DFT-HSE06 predicts that triiron boride (space group I$\bar{4}$2m, no. 121) (+3% equibiaxial strain in (001), other strain components zero) has a net magnetic moment μ of 2.00 Bohr magnetons per atom. DFT-HSE06 gives MnTe (space group P63mc) (on the lattice of CdTe) a net magnetic moment μ of 2.50 Bohr magnetons per atom. DFT-r2SCAN predicts that Mn$_2$Au (space group I4/mmm, no. 139) has a net magnetic moment μ of 0.00 Bohr magnetons per atom. DFT-PBEsol predicts that Fe$_2$As$_2$O$_7$ (space group P2$_1$/c, no. 14) has a net magnetic moment μ of 0.73 Bohr magnetons per atom.